First-principles data

r²SCAN run on amorphous silicon magnesium aluminum lanthanum oxide (Si0.56Mg0.25Al0.1La0.09O1.655) (remark: a learned potential made the glass) finished: energy of formation (E_form) = -3.014 eV/atom